Simulation summary

- wurtzite zinc monoxide, N(O)–F(O): r2SCAN donor level (+/0) above E_v 0.25 eV
- ZrB2 on a BeTe(001) substrate: r²SCAN with HSE06 band edges (remark: this method failed a lab check: a barrier's change between two contacts on one III–V crystal; this method failed a lab check: a barrier's change between two nitrides or other such compounds on Si or Ge) n-type SBH 0.90 eV, p-type SBH 1.51 eV
- CsRb3H4Se4 [P1], -3% uniaxial strain along [100], other dimensions held: WC calculated electronic band gap 2.60 eV
- GdNiO3 (gadolinium nickelate) [R-3c]: r²SCAN+U mean Bader charge on gadolinium atoms 2.17 e, mean Bader charge on nickel atoms 1.44 e, mean Bader charge on oxygen atoms -1.20 e
- Fm-3m Au(100) on P21/c NdSe2(100): r²SCAN+rVV10 (remark: this method failed a lab check: work of separation) work of separation 1.20 J/m^2
- intermetallic Hf2PdAu3 [P4mm]: HISS electronic density of states near the Fermi level (within about 0.4 eV) 0.170 states/eV per atom
- intermetallic SrPdBi [I4_1md]: r²SCAN+rVV10 bare Drude plasma energy 3.50 eV, lowest principal unscreened plasma frequency 3.16 eV, lowest plasmon energy ħω_pl 10.81 eV, localized surface plasmon resonance quality factor −ε_1/ε_2 at 633 nm 0.21, solar absorptance at zero transmittance 54 %
- FeRu3Si2 [P4/mmm]: r2SCAN density of states at the Fermi level 0.31 per eV per atom
- K2BiHgO4 (potassium bismuth mercury oxide) [C2]: r2SCAN ΔE_hull 85 meV atom⁻¹, E_coh per atom 3.11 eV atom⁻¹, calculated density 6.38 g/cm3, DFT+SOC formation energy -1.080 eV atom⁻¹
- intermetallic EuAu [Pnma]: r2SCAN C11 65.8 GPa, C12 45.5 GPa, C13 33.8 GPa, C22 80.4 GPa, C23 44.4 GPa, C33 79.8 GPa
- Fe2P-type CoNiP, (20-21) surface, no spin: r2SCAN workfunction 4.69 eV
- ZnCoSe2 (zinc cobalt selenide) [P-4m2]: rVV10 (remark: not the ground state) calculated electronic band gap 0.00 eV
- RbIF4 [C2/c]: r2SCAN hole eff. mass (b direction) 2.3 mₑ, m*_h,∥c 7.1 mₑ
- C4H6CdClN2O4P [P-1]: r²SCAN+rVV10 average on-site force constant of Cd 114 N/m, average on-site force constant of C 792 N/m, average on-site force constant of P 977 N/m, average on-site force constant of O 420 N/m, average on-site force constant of N 627 N/m, average on-site force constant of H 232 N/m
- intermetallic La2NiZn3 [Pmm2]: r2SCAN (remark: elastically unstable) C11 62.8 GPa, C12 45.8 GPa, C13 50.9 GPa, C22 105 GPa, C23 61.3 GPa, C33 103 GPa
- ordered Ga0.5Al0.5P [P-4m2]: r2SCAN average LO phonon energy 54 meV
- intermetallic YGa4Al [Pmma]: r2SCAN color coordinate L* 90, a* -1, CIE 1976 b* coordinate 0.00, C* 1
- V2WCr [Fm-3m]: r2SCAN vanadium 3d density of states at the Fermi energy per eV per vanadium atom 0.59, tungsten 5d density of states at the Fermi energy per eV per tungsten atom 0.40, chromium 3d density of states at the Fermi energy per eV per chromium atom 0.70
- YbSbI6 [C2]: r²SCAN+rVV10 size of the spin moment per ytterbium atom with spin-orbit interaction included 0.51 μB
- intermetallic Y8Ag2In [C2/m]: r2SCAN avg. Bader vol. (Y) 23.0 Å³, avg. Bader vol. (Ag) 42.5 Å³, avg. Bader vol. (In) 49.4 Å³
- Ti4Co7Ge6 [Im-3m]: r2SCAN bare Drude plasma energy 1.19 eV, lowest plasmon energy ħω_pl 19.17 eV, solar absorptance at zero transmittance 44 %, visible light transmission (VLT) through a 10 nm film 17 %, avg. Im ε_inter for λ from 800 to 2500 nm 32
- ScPt3(100) on top of CaF2(110), fit 4: r²SCAN+rVV10 shortest interatomic distance across the interface 2.08 Å, interface dipole Δ 2.57 eV
- BaGeReO6 [P312]: r2SCAN effective mass of electrons in the (001) plane 3.2 mₑ, electron effective mass along the c axis 31 mₑ
- intermetallic Y4IrGa3 [Pmm2]: r2SCAN bare Drude plasma energy 2.81 eV, lowest principal unscreened plasma frequency 1.33 eV, lowest plasmon energy ħω_pl 13.85 eV, localized surface plasmon resonance quality factor −ε_1/ε_2 at 633 nm 0.05, solar absorptance at zero transmittance 44 %, visible light transmission (VLT) through a 10 nm film 30 %